## Sr3Pd3AlH12 (R-3m)
r²SCAN results
total magnetic moment per formula unit: 0.00 μB